{"compound": "AsFCl2", "space_group": "Cm, monoclinic", "method": "rev-vdW-DF2", "volume of the conventional unit cell (8 atoms) [Å³]": 204.1}
{"compound": "ScCu4Cd", "space_group": "F-43m, cubic", "method": "DFT-LDA", "volume of the conventional unit cell (Z = 4) [Å³]": 323.6}
{"compound": "NbReB", "space_group": "Pmma, orthorhombic", "method": "r2SCAN meta-GGA", "volume of the conventional unit cell (18 atoms) [Å³]": 225.5}
{"compound": "Y2Te3 (yttrium sesquitelluride)", "space_group": "C2/m, monoclinic", "method": "r2SCAN+rVV10", "volume of the conventional unit cell [Å³]": 691.2, "number of atoms in the cell": 20, "volume per atom [Å³]": 34.56}